First-principles data

| Compound | Symmetry | System | Theory | Remark | Result | lab value |
|---|---|---|---|---|---|---|
| YRhIr | Imma | (001) slab, terminated by Y over 2 Ir | r2SCAN | - | WF 3.11 eV | - |
| SrLuCuS3 | Cmcm | F_S center, Wyckoff site 8f, x = 0, y = 0.37, z = 0.56, optimal growth conditions for forming this defect | r²SCAN with HSE06 band edges | - | formation energy in the +1 charge state with the Fermi level at the valence band maximum 0.28 eV; formation energy in the 0 charge state with the Fermi level at the valence band maximum 2.51 eV; formation energy in the -1 charge state with the Fermi level at the valence band maximum 4.99 eV | - |
| C9H5N | P-1 | +0.75% biaxial strain in the (001) plane | r²SCAN+rVV10 | doubtful: the cell isn't fully relaxed | electron effective mass 2.02 m_e | - |
| MgPdAu6 | Fmmm | - | HSE06 | - | computed energy gap 0.00 eV | - |
| Ga7RhMo8O32 | Fmm2 | - | r²SCAN+U | - | formation energy per atom -1.98 eV per atom | - |
| MgGa2Al6 | C2/m | - | r2SCAN | - | lightness in the CIE L*a*b* color space 96; color coordinate a* 0.00; CIELAB b* -1; chroma C* 1 | - |
| Sr2NiNbO6 | C2/m | - | r²SCAN+U | - | net magnetic moment μ 0.10 Bohr magnetons per atom | - |
| ScAl3N4(010) [wurtzite (11-20)] covered by AlGa3N4(010) [wurtzite (11-20)] | - | - | r²SCAN+rVV10 with HSE06 band edges | - | band offset VBM(AlGa3N4) − VBM(ScAl3N4) 0.52 eV; band offset CBM(AlGa3N4) − CBM(ScAl3N4) -0.79 eV | - |
| K8At5Br3 | R-3m | Sr_K center, on the 6c site with fractional coordinates (0, 0, 0.26) | r²SCAN+rVV10 with HSE06 band edges | - | (+/0) level relative to the valence band maximum 3.85 eV; (+/0) level's depth below the conduction band minimum 0.16 eV | - |
| Cd4SnS4Se | R3m | (11-20) slab, 5.8 Å slab | PBEsol | doubtful: the cell's symmetry or starting geometry may have kept it from a lower structure | WF 4.77 eV | - |
| Co10Ni3Pt3 | Imm2 | - | N12 | doubtful: it includes the strain energy of another functional's geometry | energy relative to the composition-weighted average of Co5Pt3 and Co5Ni3 in their Cmmm forms -0.263 meV per atom | - |
| CaEuSe2 | R-3m | - | r²SCAN+rVV10 | - | formation energy per atom -2.33 eV per atom | - |
| Li4AlCr3O8 | P2/m | - | r²SCAN+U | - | mean Bader basin volume V_Bader of Li 2.9 Å3; mean Bader basin volume V_Bader of Al 3.1 Å3; mean Bader basin volume V_Bader of Cr 7.5 Å3; mean Bader basin volume V_Bader of O 12.5 Å3 | - |
| La3AsS2 | Immm | - | SevenNet-0 (machine-learned potential) | - | lowest zone-centre optic mode frequency (negative when imaginary) 71.15 cm-1 | - |
| YNiCu4 | P-6m2 | - | r2SCAN | - | average QTAIM charge of Y 1.73 e; average QTAIM charge of Ni -0.48 e; average QTAIM charge of Cu -0.31 e | - |
| Sc2AgAl | Cmcm | in the unit cell of Sc2AgZn | PBEsol | - | mean density of states in a window of roughly ±0.2 eV centred on E_F 0.803 states/eV per atom | - |
| Ti3W5 | Pmm2 | - | PET-OMAD-S (machine-learned potential) | - | mean atomic volume 15.9 Å^3/atom | - |
| LaNiO2(O2) | P-1 | (011) slab, terminated by O over LaNi and, on the other side, terminated by O over O | r²SCAN+U | - | γ_avg 0.73 J m⁻²; mean direction-averaged surface stress (tensile positive) 0.0 N/m | - |
| Sr3NbFe2O9 | P-3m1 | - | PBEsol | - | mean density of states in a window of roughly ±0.4 eV centred on E_F 0.243 states/eV per atom; spin polarization ratio near the Fermi energy -36.62 %; Hill shear modulus 93.20 GPa; Hill-averaged Young's modulus 231.6 GPa; c11 278.8 GPa; c12 89.57 GPa | - |
| Ca3AgBi2 | Pnma | - | r²SCAN+rVV10 | - | Ag-site V_zz 9.38 ×10²¹ V/m²; silver electric field gradient (EFG) asymmetry parameter 0.26 | - |
| Ba6Sr7 | R-3m | - | r2SCAN | - | density of electronic states at ε_F 0.77 per eV per atom | - |
| MnAl2O4 spinel | Fd-3m | - | rev-vdW-DF2 | - | formation energy per atom -2.73 eV per atom | formation enthalpy = -2104.6 kJ/mol, or -3.116 eV/atom (298 K) |
| Sc2InS | P63/mmc | - | sX-LDA | - | mean density of states in a window of roughly ±0.2 eV centred on E_F 0.466 states/eV per atom | - |
| Au2SnSb | P-6m2 | - | r2SCAN | - | G-modulus 19 GPa; elastic modulus 53 GPa | - |